formula  symmetry  functional  result
tetragonal CTe2  P42/mnm  rVV10  unit-cell volume 208.4 Å³; number of atoms in the cell 6; volume per atom 34.74 Å³
tetragonal Cu4Be3Sn  P4/nmm  r²SCAN+rVV10  unit-cell volume (16 atoms) 193.3 Å³; volume per atom 12.08 Å³
orthorhombic PaMnB2  Pnma  r2SCAN  volume of the unit cell (16 atoms) 184.2 Å³
Mg3Ge2ZnO6  Pm  rVV10  unit cell volume 149.8 Å³; number of atoms in the cell 12
NaGeP  P63mc  HSE06  cell volume V 130.1 Å³; number of formula units Z 2
Cd5S2Se2Te  R3m  HSE06  unit-cell volume (hexagonal axes) 684.9 Å³; number of formula units Z 3
Pd4P5S3  P21  r2SCAN  volume of the unit cell (24 atoms) 422.6 Å³
Cd5S2SeTe2  R3m  PBEsol  cell volume (hexagonal axes) 869.0 Å³; number of formula units Z 3
tetragonal HgIn2Se4  P-42m  r2SCAN  unit cell volume 205.7 Å³; number of atoms in the cell 7; volume per atom 29.38 Å³
cubic TlF  Pm-3m  r²SCAN+rVV10  cell volume V 36.80 Å³; number of formula units Z 1
cubic Fe13Ge3  Pm-3m  r2SCAN  cell volume V 192.6 Å³; number of formula units Z 1
RhSnSb  F-43m  r2SCAN  unit cell volume (Z = 4) 261.1 Å³; volume per atom 21.76 Å³
cubic Sn6SiO8  F-43m  WC  conventional cell volume 1086 Å³; number of formula units Z 4
trigonal TlGa3Al2P6  P3m1  GFN1-xTB (tight binding)  conventional cell volume 281.5 Å³; number of formula units Z 1
double perovskite Ca3WO6  -  vdW-DF3-opt2  cell volume V (20 atoms) 255.8 Å³
cubic AlGe2TaO6  Fm-3m  PBEsol  volume of the unit cell (40 atoms) 448.5 Å³
Pt6InSb  P4/mmm  PBE  unit cell volume 134.1 Å³; number of atoms in the cell 8
AgPbSeBr  P4/nmm  rVV10  volume of the unit cell (Z = 2) 300.5 Å³
monoclinic Ag2CuSn  P21/m  r2SCAN  conventional cell volume (Z = 2) 138.6 Å³
VNiSb  P63/mmc  r2SCAN  unit cell volume (Z = 2) 91.26 Å³; volume per atom 15.21 Å³
SrGe(BO3)2  R-3  PBE  unit cell volume (hexagonal axes) 335.7 Å³; number of atoms in the cell 30
tetragonal Cs2K2Mg4Sb3As  I4mm  r2SCAN  cell volume V 807.6 Å³; number of formula units Z 2; volume per atom 33.65 Å³
tetragonal CdIn8  I4/mmm  OFR2  unit cell volume (18 atoms) 454.1 Å³
trigonal CaCd2As2  P-3m1  r2SCAN  unit cell volume (Z = 1) 121.2 Å³; volume per atom 24.23 Å³
tetragonal HfRh4Zn2Si  P4/mmm  PBEsol  unit cell volume 110.0 Å³; number of formula units Z 1
hexagonal Sc3ZrN4  P63/mmc  r2SCAN  unit-cell volume 184.6 Å³; number of formula units Z 2
MoTe2  P31m  r²SCAN+D4  volume of the unit cell 237.6 Å³; number of formula units Z 3
monoclinic Ga3Nb3N8  Pm  PBE  unit-cell volume 200.7 Å³; number of formula units Z 1
tetragonal YAgSe2  P-421m  r2SCAN  unit-cell volume (Z = 2) 196.8 Å³; volume per atom 24.60 Å³
monoclinic SnGe3O4  Pm  rev-vdW-DF2  conventional cell volume 133.8 Å³; number of formula units Z 1
hexagonal LuNiP  P63/mmc  r2SCAN  unit-cell volume 190.4 Å³; number of atoms in the cell 12; volume per atom 15.87 Å³
trigonal CaTiCl6  P321  r²SCAN+U+rVV10  unit cell volume (Z = 3) 608.9 Å³